Simulation summary

ordered Sn₀.₉Si₀.₁ (R3m) by HSE => volume 33.5 A^3/atom
In₂ZnRh₄Sc (P4/mmm) by r²SCAN => shear modulus G 78.3 GPa, modulus of elasticity 204 GPa, Poisson ratio 0.30, volumetric mass density 10 g/cm3, bulk modulus of elasticity 173 GPa, universal anisotropy index A^U 0.09
ordered VBr₂.₅Cl₀.₅ (P1) by r2SCAN+U+rVV10 => m_h* along a 6.3 m_0, m_h at 18° to the (001) plane normal 22 m_0
NiTi (Pnma) by r²SCAN => Ti 3d orbital occupancy per atom 3.0, centre of gravity of the occupied Ti 3d states with respect to the Fermi energy -2.15 eV, Ni 3d orbital occupancy per atom 8.8, centre of gravity of the occupied Ni 3d states with respect to the Fermi energy -2.65 eV